DFT results

CdMo3 (Pm-3n); MS-B86bl; unit-cell volume: 129.9 Å³; number of atoms in the cell: 8
O6Sr2TaTi (P4/mmm); PBEsol; unit cell volume: 124.9 Å³; number of atoms in the cell: 10
B2Nb4SSn (P-6m2); LDA; unit cell volume (8 atoms): 117.9 Å³; volume per atom: 14.74 Å³
CHfNb2 (P63/mmc); PET-OMat-S (machine-learned potential); unit-cell volume: 130.8 Å³; number of atoms in the cell: 8